Crystal	Space group	Method	Result
CLa5O4	I4/m	r2SCAN	unscreened intraband plasma energy 4.99 eV; minimum principal-axis bare plasma energy ħω_p,min 4.86 eV; lowest bulk plasmon energy 12.47 eV; plasmonic quality factor −ε1/ε2 at 633 nm 0.38; solar absorptance of an opaque sample 44 %; luminous transmittance of a 10 nm thick film 70 %
In3Nb12Zn	Pmmm	r2SCAN	unscreened intraband plasma energy 3.18 eV; minimum principal-axis bare plasma energy ħω_p,min 2.98 eV; lowest bulk plasmon energy 18.71 eV; plasmonic quality factor −ε1/ε2 at 633 nm 0.21; solar absorptance of an opaque sample 36 %; luminous transmittance of a 10 nm thick film 19 %
FeNiPt2	P4/mmm	r2SCAN	unscreened intraband plasma energy 6.22 eV; lowest bulk plasmon energy 23.56 eV; plasmonic quality factor −ε1/ε2 at 633 nm 0.12; solar absorptance of an opaque sample 34 %; luminous transmittance of a 10 nm thick film 13 %; spectral extent of optical hyperbolicity 0.00 eV
Mg4ZrPt15	P4/mmm	r2SCAN	unscreened intraband plasma energy 4.74 eV; minimum principal-axis bare plasma energy ħω_p,min 3.70 eV; lowest bulk plasmon energy 20.98 eV; solar absorptance of an opaque sample 35 %; luminous transmittance of a 10 nm thick film 14 %; spectral extent of optical hyperbolicity 0.00 eV
CoCuScSi2	I-4m2	r2SCAN	unscreened intraband plasma energy 4.33 eV; minimum principal-axis bare plasma energy ħω_p,min 3.99 eV; lowest bulk plasmon energy 17.88 eV; plasmonic quality factor −ε1/ε2 at 633 nm 0.08; solar absorptance of an opaque sample 46 %; luminous transmittance of a 10 nm thick film 32 %
Y4ZrAl5	P4/mmm	r2SCAN	unscreened intraband plasma energy 3.11 eV; minimum principal-axis bare plasma energy ħω_p,min 2.46 eV; lowest bulk plasmon energy 14.04 eV; plasmonic quality factor −ε1/ε2 at 633 nm 0.05; solar absorptance of an opaque sample 42 %; luminous transmittance of a 10 nm thick film 18 %
YCu8In3	R3m	r2SCAN	unscreened intraband plasma energy 3.71 eV; minimum principal-axis bare plasma energy ħω_p,min 3.39 eV; lowest bulk plasmon energy 13.06 eV; plasmonic quality factor −ε1/ε2 at 633 nm 0.46; solar absorptance of an opaque sample 33 %; luminous transmittance of a 10 nm thick film 19 %
Ta4VSi3	I4/mcm	r2SCAN	unscreened intraband plasma energy 2.73 eV; minimum principal-axis bare plasma energy ħω_p,min 2.66 eV; lowest bulk plasmon energy 20.97 eV; solar absorptance of an opaque sample 43 %; luminous transmittance of a 10 nm thick film 19 %; spectral extent of optical hyperbolicity 0.00 eV
Pd3AgZn4	Pmmm	r2SCAN	unscreened intraband plasma energy 7.19 eV; minimum principal-axis bare plasma energy ħω_p,min 6.21 eV; plasmonic quality factor −ε1/ε2 at 633 nm 1.8; solar absorptance of an opaque sample 24 %; luminous transmittance of a 10 nm thick film 48 %; spectral extent of optical hyperbolicity 0.00 eV
Cu2ZnZr	F-43m	r2SCAN	unscreened intraband plasma energy 4.01 eV; lowest bulk plasmon energy 14.15 eV; plasmonic quality factor −ε1/ε2 at 633 nm 0.09; solar absorptance of an opaque sample 48 %; luminous transmittance of a 10 nm thick film 37 %; avg. Im ε_inter for λ from 800 to 2500 nm 29
CIr2La2Si2	C2/m	r2SCAN	unscreened intraband plasma energy 3.00 eV; minimum principal-axis bare plasma energy ħω_p,min 2.14 eV; lowest bulk plasmon energy 15.17 eV; solar absorptance of an opaque sample 52 %; luminous transmittance of a 10 nm thick film 28 %; spectral extent of optical hyperbolicity 0.00 eV
Co4Cu	I4/m	r2SCAN	unscreened intraband plasma energy 7.17 eV; minimum principal-axis bare plasma energy ħω_p,min 7.04 eV; lowest bulk plasmon energy 11.86 eV; plasmonic quality factor −ε1/ε2 at 633 nm 0.44; solar absorptance of an opaque sample 29 %; luminous transmittance of a 10 nm thick film 22 %